Sn2GeSi9 (P3m1) was studied in GFN1-xTB (tight binding), where its cell volume equals 282.2 Å³ and its number of atoms in the cell equals 12.
Rn (Im-3m) was studied in LDA+SOC, where its unit cell volume (2 atoms) equals 111.6 Å³ and its volume per atom equals 55.82 Å³.
Within r²SCAN+rVV10, K4CaI6 (R-3c) is found to have a unit cell volume (hexagonal axes, 66 atoms) of 2736 Å³ and a volume per atom of 41.46 Å³.
RuNi (P-3m1) was studied in r²SCAN+rVV10, where its conventional cell volume (Z = 2) equals 48.59 Å³ and its volume per atom equals 12.15 Å³.
Within r²SCAN, Cd3InTa2Pd18 (I4mm) is found to have a cell volume of 753.5 Å³ and a number of formula units Z of 2.
Rh7Ga8 (Pm-3m) was studied in r²SCAN, where its cell volume equals 212.2 Å³, its number of atoms in the cell equals 15 and its volume per atom equals 14.15 Å³.
L12 NbCo3 (Pm-3m) was studied in PET-OMAD-S (machine-learned potential), where its unit cell volume equals 46.22 Å³ and its number of formula units Z equals 1.
In4Ga2AsP3Sb2 (P1) was studied in HSE06, where its volume of the unit cell (Z = 1) equals 324.0 Å³ and its volume per atom equals 27.00 Å³.